Calculated properties

We ran r2SCAN+rVV10 on Ga2Te2Se [No. 9] and found that its average atomic basin volume of gallium from Bader analysis is 17.0 Å^3, its average atomic basin volume of tellurium from Bader analysis is 39.0 Å^3 and its average atomic basin volume of selenium from Bader analysis is 35.5 Å^3.
When Sr2Np2O7 [No. 11] is calculated with r2SCAN+U, the average atomic basin volume of strontium from Bader analysis is 16.8 Å^3, the average atomic basin volume of neptunium from Bader analysis is 15.6 Å^3 and the average atomic basin volume of oxygen from Bader analysis is 15.2 Å^3.
We ran r2SCAN+rVV10 on AgScTe3 [No. 11] and found that its average atomic basin volume of silver from Bader analysis is 22.5 Å^3, its average atomic basin volume of scandium from Bader analysis is 12.1 Å^3 and its average atomic basin volume of tellurium from Bader analysis is 36.7 Å^3.
We ran r2SCAN+rVV10 on GeSi2As3 [No. 12] and found that its average atomic basin volume of germanium from Bader analysis is 19.1 Å^3, its average atomic basin volume of silicon from Bader analysis is 15.6 Å^3 and its average atomic basin volume of arsenic from Bader analysis is 29.6 Å^3.
When C8H18N3OP [No. 2] is calculated with r2SCAN+rVV10, the average atomic basin volume of carbon from Bader analysis is 9.2 Å^3, the average atomic basin volume of hydrogen from Bader analysis is 6.4 Å^3, the average atomic basin volume of phosphorus from Bader analysis is 3.3 Å^3, the average atomic basin volume of oxygen from Bader analysis is 17.4 Å^3 and the average atomic basin volume of nitrogen from Bader analysis is 15.5 Å^3.
When MgTh8S17 [No. 12] is calculated with DFT (r2SCAN), the average atomic basin volume of magnesium from Bader analysis is 5.5 Å^3, the average atomic basin volume of thorium from Bader analysis is 20.3 Å^3 and the average atomic basin volume of sulfur from Bader analysis is 27.3 Å^3.
We ran DFT (r2SCAN) on WCr5 [No. 65] and found that its average atomic basin volume of tungsten from Bader analysis is 18.0 Å^3 and its average atomic basin volume of chromium from Bader analysis is 12.3 Å^3.
When TcOCl4 [No. 14] is calculated with r2SCAN+rVV10, the average atomic basin volume of technetium from Bader analysis is 11.7 Å^3, the average atomic basin volume of oxygen from Bader analysis is 16.7 Å^3 and the average atomic basin volume of chlorine from Bader analysis is 27.9 Å^3.